Computed values

- 2H-CuInO2 (space group P63/mmc), interstitial In, in the growth that favours it most: r2SCAN with HSE06 band edges (remark: further charges may be stable) formation energy with Fermi level in mid gap 3.55 eV
- Co2AgCu3 (space group P4/mmm), on the lattice of Pt2AgCu3: DFT (r2SCAN) bulk modulus 85 GPa
- non-crystalline Ge44Te28Se28: r2SCAN+rVV10 (remark: a learned potential made the glass; its conductivities tend to be high) Cahill-Pohl minimum thermal conductivity at 300 K 0.33 W/(m K), Cahill-Pohl minimum thermal conductivity at high temperature 0.33 W/(m K), longitudinal speed of sound 2.67 km/s, transverse speed of sound 1.50 km/s
- FePd4Ni4 (space group C2/m, no. 12), (100)-plane biaxial strain: +2%: EAM (force field) energy relative to the unstrained cell 7.741 meV/atom, mean in-plane stress, positive in tension 4.711 GPa